Calculated properties

Calculations on monoclinic bismuth iron molybdate with Boltzmann equation in r²SCAN+U yield an off-diagonal share of the phonon thermal conductivity at 300 K (Hubbard-corrected r2SCAN) of 29.96 % and an average frequency-normalised phonon broadening at 300 K at the r2SCAN+U level of 3.2 %.